First-principles data

Task: estimate the r2SCAN+U shifted to the HSE06 gap result for V3ZnO8 (space group P21/m).
Answer: refractive index at long wavelengths 2.19, electronic permittivity 4.78, refractive index at 589 nm 2.48, birefringence at long wavelengths 0.236, birefringence at 589 nm 0.631 and onset of direct absorption at 1 per μm 2.11 eV